First-principles data

Q: What does PET-OMat-S (machine-learned potential) give for ordered Zn2PdGa0.5Al0.5 in P-6m2, hexagonal?
A: The unit-cell volume is 127.6 Å³, the number of atoms in the cell is 8 and the volume per atom is 15.95 Å³.

Q: What does r²SCAN+U+rVV10 give for molybdenum trichloride oxide in P-42_1m, tetragonal?
A: The unit-cell volume (20 atoms) is 445.8 Å³.

Task: estimate the HSEsol result for MnFe4Co3 in Pmm2, orthorhombic (remark: doubtful: it relaxed to a cell whose proportions differ from the given one's by over 8%).
Answer: unit-cell volume (8 atoms) 94.06 Å³ and volume per atom 11.76 Å³

Q: What does MACE-MPA-0 (machine-learned potential) give for Mn3CoAl4 in P4/mmm, tetragonal?
A: The unit-cell volume is 102.9 Å³ and the number of formula units Z is 1.

Q: What does PBEsol give for MgHfOs2 in Fm-3m, cubic?
A: The unit-cell volume (16 atoms) is 252.6 Å³.

Q: What does PBEsol give for FrCsAgScCl6 in F-43m, cubic?
A: The unit-cell volume (Z = 4) is 1107 Å³.

Q: What does PET-OMat-S (machine-learned potential) give for ordered Cd0.2Zn0.8Se0.4Te0.6 in R3m, rhombohedral?
A: The unit-cell volume (hexagonal axes) is 851.9 Å³ and the number of atoms in the cell is 30.

Task: estimate the optPBE-vdW result for bismuth sesquioxide in R-3c, rhombohedral.
Answer: unit-cell volume (hexagonal axes, Z = 6) 502.6 Å³

Task: estimate the PET-MAD-S 1.6 (machine-learned potential) result for Sc2Ge in P4/nmm.
Answer: unit-cell volume (6 atoms) 125.4 Å³

Q: What does MACE-MPA-0 (machine-learned potential) give for TiRuSi in Pnma, orthorhombic (remark: doubtful: it relaxed to a cell whose proportions differ from the given one's by over 8%)?
A: The unit-cell volume (Z = 4) is 175.2 Å³.

Q: What does r²SCAN give for Hf2TaC2 in C2/c, monoclinic?
A: The unit-cell volume is 285.2 Å³ and the number of formula units Z is 4.

Q: What does r²SCAN+rVV10 give for Ti4O5 in I4/m, tetragonal?
A: The unit-cell volume (Z = 2) is 178.9 Å³.